DFT results

Compound  Symmetry  Theory  Voigt–Reuss–Hill shear modulus [GPa]  Hill-averaged Young's modulus [GPa]  C11 [GPa]  C12 [GPa]  C13 [GPa]  C33 [GPa]
zircon-type LuVO4  I4_1/amd  DFT-PBEsol  54.87  146.4  268.3  56.06  92.76  317.1